Simulation summary

SrSc7In7HfF48 in P1 | r2SCAN0 | total spin moment per formula unit 0.00 μB
MnCoB in Fmmm | revPBE | total magnetic moment 2.36 μB/formula unit